Computed values

According to HSE06, TaNbZn6 in Pmm2 has a volume of the unit cell of 127.6 Å³, a number of atoms in the cell of 8 and a volume per atom of 15.96 Å³. At the r2SCAN level, N3O2U3Yb2 in I4/mmm shows a volume of the unit cell of 287.4 Å³ and a number of formula units Z of 2. According to r2SCAN+rVV10, AlClO in Pmmn has a unit cell volume of 88.32 Å³, a number of formula units Z of 2 and a volume per atom of 14.72 Å³. At the r2SCAN level, CEuN2 in Pnma shows a unit cell volume of 257.0 Å³, a number of atoms in the cell of 16 and a volume per atom of 16.06 Å³. At the r2SCAN level, CuO7P2Ra in P-1 shows a cell volume V of 298.1 Å³, a number of formula units Z of 2 and a volume per atom of 13.55 Å³. At the PET-MAD-S 1.6+D3(BJ) (machine-learned potential) level, F4KY in R-3m shows a unit cell volume (hexagonal axes, 18 atoms) of 281.9 Å³. According to r2SCAN, Ba3InO in Pm-3m has a cell volume V (5 atoms) of 166.5 Å³. At the r2SCAN level, AlGaN4Sc2 in P2/m shows a unit cell volume of 81.19 Å³, a number of formula units Z of 1 and a volume per atom of 10.15 Å³. At the r2SCAN+rVV10 level, Pb4SrTe5 in I4/mmm shows a cell volume (Z = 2) of 696.6 Å³. According to r2SCAN, Al4As3InN2 in R3m has a cell volume V (hexagonal axes) of 555.9 Å³, a number of atoms in the cell of 30 and a volume per atom of 18.53 Å³. At the BEEF-vdW level, GeMnO3 in Pbca shows a unit cell volume of 1032 Å³ and a number of atoms in the cell of 80. According to r2SCAN, Ca3O6Te in Ia-3 has a conventional cell volume (Z = 8) of 1118 Å³ and a volume per atom of 13.97 Å³. At the PBEsol level, Li5H4F in R-3m shows a conventional cell volume (hexagonal axes, 30 atoms) of 238.7 Å³. According to PBEsol, HfK2NbO6 in Fm-3m has a cell volume V of 533.8 Å³, a number of atoms in the cell of 40 and a volume per atom of 13.35 Å³. According to PBEsol, famatinite Cu3SbS4 in I-42m has a cell volume of 303.2 Å³ and a number of atoms in the cell of 16. According to r2SCAN, Ca2MgS3 in Immm has a conventional cell volume of 255.7 Å³ and a number of formula units Z of 2.